Calculated properties

Task: estimate the r2SCAN+U+rVV10 result for Mn$_{5}$HgBr$_{12}$ in C2/m.
Answer: θ$_{CW}$ 8.8 K

Task: estimate the EAM (force field) result for NiCuAg$_{8}$ in Cmmm (+3% biaxial strain parallel to (001)).
Answer: lowest ω$_{opt}$(Γ) (< 0 if imaginary) 50.70 cm^-1

Task: estimate the DFT-LDA result for In$_{2}$CdSeTe$_{3}$ in P1.
Answer: average volume per atom 31.9 Å³ per atom

Q: What does DFT (r2SCAN) give for Pb(OH)Cl in Pnma?
A: The Pb 6s orbital occupancy per atom is 1.9, the occupied Pb 6s band center relative to the valence band maximum is -5.51 eV, the Pb 6p orbital occupancy per atom is 1.0, the occupied Pb 6p band center relative to the valence band maximum is -2.60 eV, the O 2p orbital occupancy per atom is 4.9 and the occupied O 2p band center relative to the valence band maximum is -3.26 eV.

Task: estimate the r2SCAN+rVV10 result for CuCaCsCl$_{4}$ in P2$_{1}$/m.
Answer: electron DOS effective mass 0.44 m₀, effective conduction band density of states (300 K) 7.4e+18 cm^-3, gap to the next-higher conduction band 0.96 eV, hole effective mass 4.7 m₀, hole density-of-states effective mass 7.0 m₀ and effective density of states for holes at T = 300 K 4.7e+20 cm^-3

Task: estimate the DFT (r2SCAN) result for AuCa$_{2}$(100) in Pnma (Ca termination above Ca).
Answer: displacement of surface calcium atoms away from the middle of the slab -0.22 angstrom

Task: estimate the DFT (r2SCAN) result for GaInHf$_{4}$P$_{2}$ in P-6m2.
Answer: nearest-neighbour Hf–P distance 2.52 angstrom, nearest-neighbour Hf–Ga distance 2.86 angstrom and nearest-neighbour Hf–In distance 3.08 angstrom

Q: What does DFT (r2SCAN) give for TiAlCuS$_{4}$ in Imma?
A: The average volume per atom is 17.7 Å³ per atom.

Task: estimate the hybrid DFT (HSE06) result for tantalum pentoxide (Ta$_{2}$O$_{5}$) in Pmma.
Answer: optical permittivity ε$_{opt}$ 4.92, refraction index 2.22, birefringence 0.337, R (below E$_{g}$) 0.143 and high-frequency polarizability α$_{∞}$ 11.8 Å³ per formula unit
Experimentally, Ta2O5 (phase not stated) has an electronic permittivity of 4.84 (refractive index squared) and a refractive index of 2.28 (at 400 nm).

Task: estimate the derived from r2SCAN, and from the RPA on the lowest face (on RPBE's orbitals, with r2SCAN's relaxation) result for zinc-blende ZnSe in F-43m.
Answer: Griffith fracture toughness (RPA) 0.28 MPa √m

Task: estimate the DFT (r2SCAN) result for InCuSeS in I2$_{1}$2$_{1}$2$_{1}$.
Answer: pressure coefficient of the highest-frequency mode 6.6 cm-1/GPa, mode Grüneisen parameter γ(ω$_{max}$) 1.47, minimum of −∂ln ω$_{i}$/∂ln V over modes with ω$_{i}$ ≥ 50 cm-1 -1.3 and incompressibility 67 GPa

Task: estimate the DFT (r2SCAN) result for Ag4Al3 in P-1.
Answer: volume-specific absorption cross-section σ$_{abs}$/V of a small sphere in H₂O (400–700 nm) 13 μm²/μm³ and volume-specific absorption cross-section σ$_{abs}$/V of a small sphere in H₂O (700–1350 nm) 3.0 μm²/μm³

Q: What does r2SCAN+rVV10 give for ZnGe$_{2}$Cl$_{6}$ in C2/c?
A: The average volume per atom is 26.1 Å³ per atom.

Task: estimate the r2SCAN+rVV10 result for Sn$_{2}$La$_{6}$AsSe$_{3}$ in C2/m.
Answer: Se 4p PDOS at E$_{F}$ (states/eV/Se atom) 0.046

Task: estimate the DFT (r2SCAN) result for La3Ag2Ga7 in R-3m.
Answer: elastic shear modulus 42.8 GPa, Young's modulus E 109 GPa, Poisson's ratio ν 0.27, density 7.50 g/cm3, incompressibility K 78.3 GPa and A$_{U}$ 0.11

Task: estimate the DFT (r2SCAN) result for barium titanate (BaTiO$_{3}$) in C2/c (T = 300 K).
Answer: median velocity of phonons carrying heat along the best-conducting direction 2.0 km/s and τ$_{median}$ of heat carriers along the axis of largest κ 1.7 ps

Q: What does DFT (r2SCAN) give for Pd$_{4}$ScLa$_{2}$Sb$_{3}$ in P-4m2?
A: The Pd 4d orbital occupancy per atom is 9.3, the palladium 4d band centre (filled states only, Fermi level at zero) is -3.50 eV, the Sb 5s orbital occupancy per atom is 1.5, the antimony 5s band centre (filled states only, Fermi level at zero) is -10.17 eV, the Sb 5p orbital occupancy per atom is 3.6 and the antimony 5p band centre (filled states only, Fermi level at zero) is -3.48 eV.

Q: What does DFT (r2SCAN) give for BaLa2Ru in Pmmn?
A: The incompressibility K is 16.5 GPa.

Task: estimate the r2SCAN+U result for LuWO4 in P2/c (at 600 K).
Answer: third-order anharmonic force in classically sampled thermal configurations as a percent of the harmonic force 20, 4ph percentage of the scattering rate of heat-carrying modes 9 and Wigner coherence term as a percentage of total κ$_{L}$ 14

Q: What does DFT (r2SCAN) give for AlNa$_{3}$S$_{3}$(100) in P2$_{1}$/c (S termination above Na, from the bulk band edges)?
A: The CBM depth below vacuum is 1.60 eV.

Task: estimate the mBEEF result for InCuRhMg in Pmmm.
Answer: calculated band gap 0.00 eV

Q: What does r2SCAN+D4 give for ordered AgBr$_{0.2}$I$_{0.8}$ in I4/mmm (ε$_{biax}$ = +2% in the (110) plane, all other strains zero)?
A: The total energy per atom referenced to zero strain is 5.960 meV atom⁻¹ and the avg. in-plane stress (+ = tension) is 1.625 GPa.

Q: What does r2SCAN+rVV10 give for YLa$_{3}$Sr$_{3}$Te$_{8}$ in R-3m?
A: The average volume per atom is 36.8 Å³ per atom.

Task: estimate the PET-MAD-S 1.6+D3(BJ) (machine-learned potential) result for copper(I) dicyanamide (CuC$_{2}$N$_{3}$) in Cmcm (applied [001]–[100] shear of +2.4%).
Answer: total energy per atom referenced to zero strain 0.071 meV atom⁻¹ and shearing stress (τ) 0.065 GPa

Task: estimate the DFT (r2SCAN) result for Ni$_{2}$Mg$_{2}$Sr in I4/mmm.
Answer: volume-specific absorption cross-section σ$_{abs}$/V of a small sphere in H₂O (400–700 nm) 17 μm²/μm³ and volume-specific absorption cross-section σ$_{abs}$/V of a small sphere in H₂O (700–1350 nm) 4.8 μm²/μm³

Q: What does r2SCAN+rVV10 give for CuBiP$_{2}$Se$_{6}$ in P-31c?
A: The electron DOS effective mass is 0.25 m₀, the effective conduction band density of states (300 K) is 3.1e+18 cm^-3, the gap to the next-higher conduction band is 0.19 eV, the hole effective mass is 1.7 m₀, the hole density-of-states effective mass is 5.8 m₀ and the effective density of states for holes at T = 300 K is 3.5e+20 cm^-3.

Q: What does DFT (r2SCAN) give for Zn$_{2}$CuPd$_{3}$ in P4/mmm?
A: The absorptive part ε$_{2}$ of the interband dielectric function averaged from 800 to 2500 nm is 22.

Q: What does DFT (r2SCAN) give for AgBiFe$_{2}$O$_{8}$ in P1?
A: The heat of formation is -0.93 eV/atom.

Task: estimate the DFT (r2SCAN) result for BeNaSb in P6$_{3}$/mmc (T = 300 K).
Answer: phonon thermal conductivity in the a direction inside one 100 nm grain 6.5 W/m-K, lattice thermal conductivity along the b axis within a single 100 nm grain 6.5 W/m-K and c-axis lattice thermal conductivity of a single 100 nm grain 1.0 W/m-K

Q: What does DFT (r2SCAN) give for CrCuGeS$_{4}$ in Imma (T = 600 K)?
A: The lattice thermal conductivity κ$_{L}$ in the a direction is 4.3 W/m-K, the κ$_{L}$,b is 4.2 W/m-K and the lattice thermal conductivity along the c axis is 4.3 W/m-K.

Q: What does DFT (r2SCAN) give for Ag2CdSnS2Se2 in C2?
A: The a-axis length is 13.50 angstrom, the lattice constant b is 5.853 angstrom and the lattice parameter c is 5.877 angstrom.

Task: estimate the DFT (PBEsol) result for Zn$_{2}$Rb$_{2}$As$_{2}$Br in I4/mmm.
Answer: bulk resistivity at room temperature 37.2 μΩ·cm